DFT results

Calculations on CsVO2(SeO3) (P21) with DFT (r2SCAN) yield an ωLO,max of 995 1/cm.